| crystal | symmetry | functional | remark | net moment [μB/formula unit] |
|---|---|---|---|---|
| Cu4SrO3 | Pbcn | r2SCAN meta-GGA | - | 0.00 |
| Be2Mn | Fd-3m | GGA-PBE | - | 0.00 |
| Ba2TlSbO6 | Fm-3m | r2SCAN meta-GGA | - | 0.00 |
| FeSiB | C2/m | r2SCAN meta-GGA | - | 0.00 |
| NbHoSr2O6 | I4/m | r2SCAN meta-GGA | 4f moments left out | 0.00 |
| Cu5LaSi | Cmcm | r2SCAN meta-GGA | - | 0.00 |
| AlAg2BO4 | Pca21 | r2SCAN meta-GGA | - | 0.00 |
| CoMgCaH6 | F-43m | r2SCAN meta-GGA | - | 0.00 |